When RbO2Cl (Cmcm) is calculated with r²SCAN+D4, the static dielectric constant is 5.4.
We ran r2SCAN on yttrium dialuminide (P63/mmc) and found that its permittivity at 633 nm (ε1) is 5.1 and its permittivity at 633 nm (ε2) is 28.
When Y3Au2Zn3 (Cmcm) is calculated with r2SCAN, the interband ε2 (0.5 eV) is 108, the interband ε2 (0.75 eV) is 65, the interband ε2 (1 eV) is 45, the interband ε2 (1.25 eV) is 33, the interband ε2 (1.5 eV) is 23 and the interband ε2 (2 eV) is 9.7.
When La3InS6 (Cmc21) is calculated with r²SCAN and r²SCAN+rVV10, the static dielectric constant is 13.2.
When Cr2ZrSbO8 (Cmmm) is calculated with r²SCAN+U, the reflectance (450 nm) is 16 %, the reflectance (550 nm) is 13 %, the reflectance (633 nm) is 11 % and the reflectance (650 nm) is 11 %.
When InGaN2(010) [wurtzite (10-10)] covered by AuSn(10-10) is calculated with r²SCAN+rVV10, the shortest distance across is 2.15 Å and the interface dipole is 0.0889 eV.
We ran r2SCAN on the (100) surface of Si(CN2)2 (Pn-3m) (ending in half a plane of Si over 2 N) and found that its outer atoms move out from slab middle (Si) is 0.02 Å.
We ran r²SCAN+rVV10 on RbK2GeSe3 (C2/m) and found that its electron density of states mass is 1.1 m_e, its effective density of conduction states at 300 K is 2.9e+19 per cm³, its distance to the next conduction band is 0.96 eV, its hole mass is 1.5 m_e, its hole density of states mass is 2.6 m_e and its effective density of valence states at 300 K is 1.1e+20 per cm³.
We ran r2SCAN on Ta2BSb (P63/mmc) and found that its absorption of a small sphere in water (400 to 700 nm) is 13 μm²/μm³ and its absorption of a small sphere in water (700 to 1350 nm) is 4.1 μm²/μm³.
We ran GW (G0W0 from r²SCAN) on CuMnVO4 (Cmcm) and found that its quasiparticle weight at valence top is 0.62 and its quasiparticle weight at conduction bottom is 0.66.
We ran r2SCAN on SrAu2GaAl (P4/nmm) and found that its mean Bader basin volume (Sr) is 18.7 Å³, its mean Bader basin volume (Au) is 30.5 Å³, its mean Bader basin volume (Ga) is 17.5 Å³ and its mean Bader basin volume (Al) is 9.5 Å³.
We ran r2SCAN on Ba5Al2Se8 (Cmce) and found that its r2SCAN gap without the coupling is 2.72 eV.
When Zn5Fe5GaGeS16 (P1) is calculated with r2SCAN, the density is 3.50 g/cm³ and the cohesive energy is 3.59 eV/atom.
When CoZn (Pm-3m) is calculated with PBEsol (remark: doubtful), the largest spin moment on one atom is 0.677 μB.
We ran r²SCAN+rVV10 on ordered AuIn0.5Ga0.5Se2 (I-4) and found that its absorption of a small sphere in water (400 to 700 nm) is 11 μm²/μm³ and its absorption of a small sphere in water (700 to 1350 nm) is 2.9 μm²/μm³.
We ran r2SCAN on tungstenite (tungsten disulphide) (P63/mmc) and found that its mean electronic permittivity is 10.70, its mean static permittivity is 10.7, its mean polar phonon is 47 meV and its mean phonon is 35 meV. As measured, WS2 (3R, R3m) has an electronic permittivity of 6.8 (along c, 77 K, derived from reflectance at 0.83 um, liquid-nitrogen temperature).
We ran r²SCAN+rVV10 on PbZrO3 (R-3) (at 300 K) and found that its median speed (heat carriers along the worst direction) is 0.92 km/s and its median lifetime (heat carriers along the worst direction) is 17 ps.
When NbB/N-terminated diamond(001) is calculated with r2SCAN, the interface energy is 3.04 J/m².
When CaAl6 (P4/nbm) is calculated with r2SCAN, the states at the Fermi level is 0.29 per eV per atom.
When the (10-10) facet of HfCrP (P-62m) (17.0 Å film) is calculated with PBEsol, the surface energy is 2.63 J/m².
We ran r2SCAN on La2Pd4AuP3 (P-4m2) and found that its colour CIELAB (L*) is 71, its colour CIELAB (a*) is -1, its colour CIELAB (b*) is -3 and its colour CIELAB (C*) is 3.
When Fe2CoNi9 (P4/mmm) is calculated with r2SCAN (remark: metallic, and in good metals electrons carry most of the heat), the bulk over shear modulus is 2.14, the longitudinal sound speed is 6.18 km/s, the transverse sound speed is 3.31 km/s, the mean sound speed is 3.70 km/s, the Debye temperature is 499 K and the minimum lattice thermal conductivity is 1.5 W/(m K).
We ran HSE06 on C14H10O6S (P21/m) and found that its calculated band gap is 3.87 eV.
When CsPuSeF2 (Cmcm) is calculated with HSE06, the calculated least direct gap is 1.09 eV.